DFT results

Within PBEsol, Cu2HgSnTe4 [I-42m] is found to have a net moment of 0.00 μB/formula unit.
Within r2SCAN, orthorhombic Nb2Rh5 [Cmmm, #65] is found to have a total magnetic moment per formula unit of 0.00 μ_B.
Within r2SCAN, cubic KLiBaCaH6 [F-43m, #216] is found to have a net moment per formula unit of 0.00 μB.
tetragonal Mn2Fe5Al [I4/mmm, #139] was studied in optB88-vdW, where its magnetic moment per formula unit equals 9.19 μB.
cubic In3SnN4 [P-43m, #215] was studied in r2SCAN, where its net magnetic moment equals 0.00 μB/formula unit.
Within r2SCAN, cubic MgCoRh2 [Fm-3m, #225] is found to have a total spin moment of 3.8 μB/formula unit.
Within r2SCAN, Y3ScO6 [R-3] is found to have a magnetic moment of 0.00 μB/formula unit.
orthorhombic Cs2CaSiO4 [Pnma, #62] was studied in r2SCAN, where its total spin moment per formula unit equals 0.00 μB.
orthorhombic LuMoO4(OH) [P2_12_12_1, #19] was studied in r2SCAN, where its total magnetic moment equals 0.00 μB per formula unit.
Within r2SCAN, rhombohedral Sc2Te3 [R-3c, #167] is found to have a total magnetic moment per formula unit of 0.00 μ_B.
Within DSH, Ni2ZrTiO6 [R3] (remark: another spin order may be lower) is found to have a magnetic moment of 4.0 μB/formula unit.
Within r2SCAN, Cs2Pb2O3 [I213] is found to have a total magnetic moment per formula unit of 0.00 μB.
cubic EuMg2La [Fm-3m, #225] was studied in HSE12 (remark: another spin order may be lower), where its magnetic moment per formula unit equals 7.40 μB.
rhombohedral AlZrN2 [R-3m, #166] was studied in r2SCAN, where its magnetic moment equals 0.00 μB/formula unit.
Within PBE, orthorhombic ThAl [Cmcm, #63] is found to have a total magnetic moment per formula unit of 0.00 μ_B.
orthorhombic LiB2C5N [Imm2, #44] was studied in r2SCAN, where its magnetic moment per formula unit equals 0.00 μB.
orthorhombic MgOs2O6 [Pnn2, #34] was studied in HSE06, where its net magnetic moment equals 0.00 μB/formula unit.
Cu2MnTe2 [P-4m2] was studied in r²SCAN+rVV10, where its net moment equals 0.00 μB/formula unit.
Within r2SCAN, cubic LaYb3Pd4 [Im-3m, #229] (remark: the magnetic order is undecided) is found to have a total spin moment of 0.70 μB/formula unit.
Within r2SCAN, Li2LuYO4 [I-4m2] is found to have a total spin moment of 0.00 μB/formula unit.
NaBiCoF6 [P-31c] was studied in r²SCAN+U, where its net moment per formula unit equals 0.00 μB.
rhombohedral Mn4As2Te [R-3m, #166] was studied in r²SCAN+rVV10, where its magnetic moment equals 0.00 μB/formula unit.
trigonal GdYO3 [P3m1, #156] was studied in PBE0 (remark: other calculations of this phase find no net moment), where its net magnetic moment equals 7.0 μB/formula unit.
Within r2SCAN, orthorhombic LaNb3O9 [Pnma, #62] is found to have a total magnetic moment per formula unit of 0.00 μ_B.
Within TM, triclinic Fe10CoNi [P-1, #2] (remark: another spin order may be lower) is found to have a total magnetic moment per formula unit of 28.49 μB.
monoclinic Sr4GeSi3O8(OH)8 [C2, #5] was studied in r2SCAN, where its magnetic moment equals 0.00 μB/formula unit.
Within r²SCAN+rVV10, monoclinic Rb2HfSe3 [C2/c, #15] is found to have a net moment per formula unit of 0.00 μB.
Cu2Fe4S7 [C2] was studied in r2SCAN, where its total spin moment equals 0.00 μB/formula unit.
ThMg2CrC2N2 [P63/mmc] was studied in PBEsol, where its magnetic moment equals 0.00 μB/formula unit.
Within r2SCAN, triclinic MgMo6S8 [P-1, #2] is found to have a net moment per formula unit of 0.00 μB.
Within r2SCAN, monoclinic CsLaP2S6 [P2_1/c, #14] is found to have a total magnetic moment of 0.00 μB per formula unit.
rhombohedral CsRb3Gd4S8 [R-3m, #166] was studied in HSE12 (remark: another spin order may be lower), where its magnetic moment equals 28.0 μB/formula unit.